Computed values

compound & symmetry & functional & result \\
\hline
BaCr4S7 & P21/c & r²SCAN & Cr–S nearest-neighbor distance 2.34 angstrom; Ba–S nearest-neighbor distance 3.12 angstrom \\
AuBiRb$_{2}$ & Cmcm & r2SCAN+rVV10 & Au–Bi nearest-neighbor distance 2.74 angstrom; Rb–Au nearest-neighbor distance 3.57 angstrom \\
SmTiGe & P4/nmm & r²SCAN & Ti–Ge nearest-neighbor distance 2.74 angstrom; Sm–Ge nearest-neighbor distance 3.04 angstrom \\
Mo$_{3}$Na$_{2}$O$_{16}$Te$_{3}$ & C2 & r²SCAN & Mo–O nearest-neighbor distance 1.72 angstrom; Te–O nearest-neighbor distance 1.86 angstrom; Na–O nearest-neighbor distance 2.33 angstrom \\